First-principles data

PET-OMAD-S (machine-learned potential) predicts that the V-W-Ir-Rh compound VWIrRh₅ [Amm2] has a K_0 of 291 GPa.
r2SCAN+U+rVV10 predicts that Rb₂MnI₂Cl₄ [I4/mmm] has a magnetic moment on the manganese atom of 3.61 Bohr magnetons, a magnetic moment on the iodine atom of -0.25 Bohr magnetons and a magnetic moment on the chlorine atom of -0.06 Bohr magnetons.
r²SCAN gives CaNbSbO₆ [P3̄1c] an rms vibrational amplitude of calcium along a single axis at T = 0 K of 0.050 Å, an rms vibrational amplitude of niobium along a single axis at T = 0 K of 0.037 Å, an rms vibrational amplitude of antimony along a single axis at T = 0 K of 0.032 Å and an rms vibrational amplitude of oxygen along a single axis at T = 0 K of 0.056 Å.
r²SCAN gives the Th-Cd compound Th₆Cd₂₃ [Fm3̄m] a G of 33.0 GPa, a modulus of elasticity of 85.8 GPa, a Poisson coefficient of 0.30, a crystal density of 9.59 g cm⁻³, a bulk modulus of elasticity of 72.2 GPa and a universal anisotropy factor A_U of 0.23.
r²SCAN gives the (121) surface of BeZnGe2As4 [I-4] a surface energy of 0.9 J/m2.
GGA-PBEsol gives the (112̄0) surface of scandium telluride (ScTe) [P6₃/mmc] (film thickness 4.1 Å) a surface energy of 0.6 J/m2.
r²SCAN predicts that silver magnesium fluoride (Ag₂MgF₈) [P2₁/c] has an elastic stiffness constant C11 of 72.6 GPa, an elastic stiffness constant C12 of 14.3 GPa, an elastic stiffness constant C13 of 28.5 GPa, an elastic stiffness constant C22 of 44.3 GPa, an elastic stiffness constant C23 of 17.4 GPa and an elastic stiffness constant C33 of 74.0 GPa.
r²SCAN predicts that the La-Ir-In compound La₈Ir₂In [C2/m] has an atomic volume of 32 Å^3/atom.
r2SCAN+rVV10 predicts that C₁₄H₈ClCrHgNO₃ [P2₁] has an average Bader volume of N of 14.3 Å3, an average Bader volume of H of 6.3 Å3, an average Bader volume of Cr of 8.9 Å3, an average Bader volume of Hg of 27.0 Å3, an average Bader volume of C of 10.3 Å3 and an average Bader volume of O of 19.5 Å3.
r²SCAN gives the Ti-Pd-Al compound TiPd₆Al₅ [Immm] a DOS at the Fermi level of 0.46 per eV per atom.
PBE0 gives Na in an interstitial position neighboring a substitutional Hf impurity at the Si site in quartz (SiO₂) [P3₂21] a pair binding energy (positive = bound) for (Hf_Si-Naᵢ)¹⁺ formed from Hf_Si⁰ + Naᵢ¹⁺ of 0.21 eV.
r²SCAN predicts that ordered Ta₀.₅Nb₀.₅Zn₂ [F4̄3m] has a bare intraband plasma frequency ħω_p of 3.97 eV, an energy of the lowest plasmon mode of 15.99 eV, an absorptance averaged over the solar spectrum in the opaque limit of 43 %, a daylight transmittance of a 10 nm film of 25 % and a mean ε2 over 800–2500 nm (interband only, no Drude term) of 38.
HSE06+SOC predicts that the Sn₀.₁₂₅Ge₀.₈₇₅/GaAs heterojunction (substrate: AlAs₀.₈₁₂₅Sb₀.₁₈₇₅(110)) has a VBO (Sn0.125Ge0.875 − GaAs) of 0.645 eV, a calculated bandgap of Sn0.125Ge0.875 of 0.272 eV and a calculated bandgap of GaAs of 0.951 eV.
r²SCAN predicts that titanium telluride (Ti₅Te) [P6̄2m] has a ΔH_f of -0.1 eV per atom.
GGA-PBEsol predicts that Cs3SO4Br [P-43m] (remark: without LO-TO splitting) has a highest phonon wavenumber at q = 0 (without LO–TO splitting) of 999 cm-1.
r²SCAN predicts that gallium chromium sulfide (GaCrS₃) [C2/c] (absolute temperature 600 K) has a Λ_median of heat-carrying phonons of 90 nm, a median heat-carrier speed of 3.4 km/s and a median heat-carrier lifetime of 22 ps.